Computed values

Task: estimate the PET-OMat-S (machine-learned potential) result for tetragonal Mn$_{3}$Fe$_{3}$Pt$_{2}$Ni$_{2}$ (space group P4mm).
Answer: unit-cell volume (Z = 1) 130.0 Å³

Task: estimate the LDA result for wurtzite CdO.
Answer: unit-cell volume 63.29 Å³, number of formula units Z 2 and volume per atom 15.82 Å³

Q: What does PBEsol give for tetragonal Ca$_{2}$TiRuO$_{6}$ (space group P4/mmm)?
A: The unit-cell volume (Z = 1) is 113.7 Å³.

Task: estimate the HSE06 result for tetragonal AlB$_{4}$N$_{5}$ (space group I$\bar{4}$).
Answer: unit-cell volume (20 atoms) 132.5 Å³

Q: What does HSE03 give for Ir2Ga5 (space group C2/c)?
A: The unit-cell volume (28 atoms) is 455.0 Å³.

Q: What does r2SCAN give for cubic In$_{8}$As$_{7}$N (space group F$\bar{4}$3m)?
A: The unit-cell volume (64 atoms) is 1702 Å³.

Q: What does r2SCAN give for orthorhombic ZrPdSi (space group Pnma)?
A: The unit-cell volume (Z = 4) is 197.1 Å³.

Task: estimate the PBE+D3(BJ) result for AlSb.
Answer: unit-cell volume (8 atoms) 233.4 Å³ and volume per atom 29.17 Å³

Q: What does PBEsol give for cubic GaN?
A: The unit-cell volume (8 atoms) is 91.02 Å³.

Q: What does r2SCAN give for cubic Ti$_{3}$HgN (space group Pm$\bar{3}$m)?
A: The unit-cell volume is 71.95 Å³ and the number of formula units Z is 1.

Task: estimate the r2SCAN result for tetragonal V$_{5}$Cu$_{4}$Si$_{4}$ (space group I4/m).
Answer: unit-cell volume 327.6 Å³ and number of formula units Z 2

Task: estimate the SevenNet-l3i5 (machine-learned potential) result for monoclinic InSn (space group C2/m).
Answer: unit-cell volume 110.4 Å³ and number of formula units Z 2

Task: estimate the PET-OMAD-S+D3(BJ) (machine-learned potential) result for wurtzite CdSe.
Answer: unit-cell volume (Z = 2) 109.1 Å³

Q: What does PBEsol give for tetragonal Pd$_{6}$Si (space group P4/mmm)?
A: The unit-cell volume (Z = 1) is 103.4 Å³ and the volume per atom is 14.77 Å³.

Task: estimate the PBE result for zinc-blende CdS.
Answer: unit-cell volume (8 atoms) 208.2 Å³

Task: estimate the PBEsol result for tetragonal Cd$_{4}$HgSe$_{5}$ (space group I$\bar{4}$).
Answer: unit-cell volume 565.3 Å³ and number of formula units Z 2

Task: estimate the PBEsol result for tetragonal Ca$_{2}$GaNbO$_{6}$ (space group I4/m).
Answer: unit-cell volume (20 atoms) 229.5 Å³

Q: What does r2SCAN+rVV10 give for RbLiThCl6 (space group P-31c)?
A: The unit-cell volume (Z = 2) is 570.2 Å³ and the volume per atom is 31.68 Å³.

Q: What does r2SCAN give for tetragonal Ti$_{2}$AuH$_{2}$ (space group I4/mmm)?
A: The unit-cell volume (10 atoms) is 110.6 Å³.

Task: estimate the PBEsol+D3 result for half-Heusler LiZnAs (space group F$\bar{4}$3m).
Answer: unit-cell volume (12 atoms) 199.4 Å³

Task: estimate the r2SCAN result for monoclinic ZrTe$_{2}$ (space group C2/m).
Answer: unit-cell volume (12 atoms) 327.0 Å³ and volume per atom 27.25 Å³

Task: estimate the r2SCAN result for monoclinic In$_{2}$GaAl$_{3}$Sb$_{5}$As (space group Cm).
Answer: unit-cell volume (24 atoms) 721.3 Å³

Q: What does TM give for tetragonal MgRhCu$_{2}$ (space group P4/mmm)?
A: The unit-cell volume is 52.37 Å³ and the number of atoms in the cell is 4.

Task: estimate the r2SCAN result for monoclinic Ni$_{2}$SnPb$_{7}$ (space group C2).
Answer: unit-cell volume 541.5 Å³, number of atoms in the cell 20 and volume per atom 27.08 Å³